DFT results

C9H8N2O (space group P21)
functional: r²SCAN+rVV10
formation energy: -0.10 eV per atom

BaAg4Al (space group P-6m2)
functional: r2SCAN
states at the Fermi level per eV per atom of its element (Ba 5d): 0.98
states at the Fermi level per eV per atom of its element (Ag 4d): 0.058
states at the Fermi level per eV per atom of its element (Al 3p): 0.55

diniobium nitride (space group Pnnm)
functional: r2SCAN
electron-phonon coupling constant λ: 0.552
electrons' mean free path at 300 K: 5.128 nm

TiIr4Zn3 (321) surface (space group Im-3m)
functional: r2SCAN
surface energy: 2.44 J/m²

WPd3 (space group P6_3/mmc)
functional: PBEsol
lowest optical phonon at the zone centre (negative if imaginary): 101.0 cm⁻¹
resistivity from phonons at 300 K (in the basal plane): 16.32 μΩ cm
resistivity from phonons at 300 K (along c): 74.58 μΩ cm
electron-phonon coupling constant λ: 0.344
electrons' mean free path at 300 K: 6.225 nm

FrGdW2O8 (space group C2/c)
functional: r²SCAN+U
net magnetic moment: 0.00 μB per atom

SrMgIrGa (space group R3m)
functional: PBEsol
remark: without LO-TO splitting
highest zone-center phonon frequency: 269 cm⁻¹

CaCrFeC2 (space group I-4m2)
functional: r²SCAN+SOC
orbital moments (spins along a, Cr): -0.011 μB
orbital moments (spins along a, Fe): 0.040 μB

BaCaMgSbP (space group Cmc2_1), O substitutional on P, under the most favorable growth conditions for the defect
functional: r²SCAN+rVV10 with HSE06 band edges
formation energy with Fermi level in mid gap: 2.13 eV

Tl2ReI4Cl2 (space group C2/m)
functional: r²SCAN+rVV10
sizes of spin moments (with spin-orbit coupling, Re): 1.69 μB

SnWF5 (space group C2/c)
functional: r²SCAN+U
energy above hull: 25 meV/atom
density: 6.23 g/cm³

Ca2Al2O5 (space group Fmmm), Pb substituting for Al (4-fold site), 1 in 8
functional: RS-DDH
theoretical widest gap near the Fermi level: 2.899 eV
theoretical gap between filled and empty levels: 2.584 eV
net spin moment of the cell: 1 μB
largest spin moment on one atom: 0.230 μB

zircon thorium germanate, mobile electrons
functional: HSE06+SOC
Seebeck coefficient at 300 K (doping 1e+18 per cm³): -404 μV/K
Seebeck coefficient at 300 K (doping 1e+19 per cm³): -213 μV/K
Seebeck coefficient at 300 K (doping 1e+20 per cm³): -70 μV/K

Sr2Bi2O7 (space group C2/m)
functional: evGW0@r²SCAN
theoretical band gap: 3.25 eV

FeCo2 (space group P4/mmm)
functional: r2SCAN
electrons per atom (filled shells, Fe 3d): 6.7
band centre from the Fermi level (filled shells, Fe 3d): -3.36 eV
electrons per atom (filled shells, Co 3d): 7.7
band centre from the Fermi level (filled shells, Co 3d): -3.05 eV

MFM-300(Sc) (C16H8O10Sc2)
functional: r²SCAN+rVV10 shifted to the HSE06 gap
refractive index at 589 nm (across c): 1.46
refractive index at 589 nm (along c): 1.63

Ba2SrTeO6 (space group R-3), H interstitial defect, under the most favorable growth conditions for the defect
functional: r²SCAN with HSE06 band edges
formation energy with Fermi level at valence band top (charge +1): -1.57 eV
formation energy with Fermi level at valence band top (charge 0): 2.71 eV
formation energy with Fermi level at valence band top (charge -1): 6.35 eV

lanthanum monotelluride (space group P6_3/mmc)
functional: r²SCAN+rVV10
interband ε2 (0.5 eV): 10
interband ε2 (0.75 eV): 43
interband ε2 (1 eV): 18
interband ε2 (1.25 eV): 15
interband ε2 (1.5 eV): 13
interband ε2 (2 eV): 4.0

MgPd2In2 (space group P-3m1)
functional: r2SCAN
remark: metallic, and in good metals electrons carry most of the heat
bulk over shear modulus: 2.37
longitudinal sound speed: 4.34 km/s
transverse sound speed: 2.26 km/s
mean sound speed: 2.53 km/s
Debye temperature: 280 K
minimum lattice thermal conductivity: 0.68 W/(m K)

Cu2In2Te3S (space group C2), Be interstitial defect
functional: the study of a defect (r²SCAN+rVV10, against HSE06's band edges)
defect's formation energy in mid-gap, under the growth that favours it: 3.08 eV
interstitial's formation energy in mid-gap, from its element: 1.66 eV

rhombohedral barium cerate (space group R-3c), p-type conduction
functional: r²SCAN+SOC
highest power factor over relaxation time (300 K): 12 ×10¹⁰ W/(m K² s)
highest power factor over relaxation time (600 K): 33 ×10¹⁰ W/(m K² s)
highest power factor over relaxation time (900 K): 51 ×10¹⁰ W/(m K² s)

La3CoO6 (space group Cmc21)
functional: r²SCAN+U
bulk over shear modulus: 2.63
longitudinal sound speed: 5.41 km/s
transverse sound speed: 2.72 km/s
mean sound speed: 3.05 km/s
Debye temperature: 362 K
minimum lattice thermal conductivity: 0.96 W/(m K)

niobium oxytrifluoride (space group P2_12_12_1)
functional: r2SCAN
energy above hull: 0.0 meV/atom
cohesive energy: 5.64 eV/atom
density: 4.14 g/cm³

Ca4Al2Si2O11 (space group C2), electrons
functional: HSE06+SOC
Seebeck coefficient at 900 K (doping 1e+18 per cm³): -544 μV/K
Seebeck coefficient at 900 K (doping 1e+19 per cm³): -348 μV/K
Seebeck coefficient at 900 K (doping 1e+20 per cm³): -167 μV/K

Bi2MnTiO6 (space group P1)
functional: r²SCAN+U
density: 7.03 g/cm³

Pd2ZnIn (space group Fm-3m), (110) surface, 4.4 Å film
functional: r2SCAN
density of states within about 0.2 eV of the Fermi level: 0.418 states/eV per atom

Ta2W5 (space group R-3m)
functional: HISS
theoretical band gap: 0.00 eV

KZn(BH4)3 (space group R3)
functional: r2SCAN
remark: signs depend on the cell's orientation
second-harmonic coefficient (d11): 0.68 pm/V
second-harmonic coefficient (d22): 0.17 pm/V
second-harmonic coefficient (d33): -0.12 pm/V
second-harmonic coefficient (d31): -0.04 pm/V

IrIn2Sn (space group Cmcm)
functional: r2SCAN
permittivity at 633 nm (ε1): 0.41
permittivity at 633 nm (ε2): 26

AgCdInSe3 (space group Cm)
functional: r²SCAN+SOC
remark: The undoped crystal's own electrons and holes change the coefficient by 10 μV/K or more up to 10¹⁸ per cm³ at 300 K, up to 10¹⁹ at 600 K and up to 10²⁰ at 900 K, and the second set's often at heavier doping and lower temperature too. Those values, of which some even have their sign reversed, hang on the gap, and on giving electrons and holes the same relaxation time. r2SCAN usually makes a gap too narrow. HSE06 gives these bands a gap of 0.71 eV
undoped Seebeck coefficient (300 K): -210 μV/K
undoped Seebeck coefficient (600 K): -109 μV/K
undoped Seebeck coefficient (900 K): -84 μV/K

ordered GaTe0.25S0.75 (space group Pm), +3.38% shear, axes [100] and [010]
functional: r²SCAN+D3(BJ)
hole mass (harmonic mean over directions): 0.431 m_e
energy relative to the unstrained cell: 3.233 meV/atom
shear stress: 1.275 GPa

NaLiPu2Br8 (space group P2/m)
functional: r²SCAN+U
energy above hull: 29 meV/atom
density: 4.85 g/cm³